| Crystal | Symmetry | Method | Result |
|---|---|---|---|
| Ca₂BiNbO₆ | P4/mmm, No. 123 | GGA-PBE | conventional cell volume 151.3 Å³; number of formula units Z 1; volume per atom 15.13 Å³ |
| Pd₁₃Te₂ | P1̄, No. 2 | r²SCAN | conventional cell volume 237.8 Å³; number of formula units Z 1 |